Simulation summary

Crystal	Space group	Case	Functional	Remark	Result
alpha-Al₂O₃	-	complex of nitrogen replacing oxygen and chlorine replacing oxygen	HSE	-	metastable (2+/3+) charge transition level above the VBM 0.60 eV; metastable (2+/3+) charge transition level below the CBM 7.51 eV
C-type Y₂O₃	-	complex of an yttrium vacancy and zirconium replacing yttrium	r²SCAN	-	metastable acceptor ionization energy (-/0) 0.51 eV; metastable (2-/-) charge transition level above the VBM 0.69 eV
ordered Hf₀.₅Zr₀.₅O₂	Pc	complex of gallium replacing hafnium and gallium replacing hafnium, ordered alloy phase	HSE	some electrons of Ga_Hf–Ga_Hf(-4) may be the host's own	metastable (4-/3-) charge transition level above the VBM 5.04 eV; metastable (4-/3-) charge transition level below the CBM 0.55 eV
beta-Ga2O3	C2/m	Zr on Ga's site next to interstitial O	r²SCAN	-	metastable (0/+) charge transition level above the VBM 1.58 eV; metastable acceptor ionization energy (-/0) 1.47 eV
zincite (ZnO)	-	complex of tin replacing zinc and gallium replacing zinc	HSE	-	metastable (2+/3+) charge transition level above the VBM 2.06 eV; metastable (2+/3+) charge transition level below the CBM 0.47 eV; metastable (+/2+) charge transition level above the VBM 1.97 eV; metastable (+/2+) charge transition level below the CBM 0.56 eV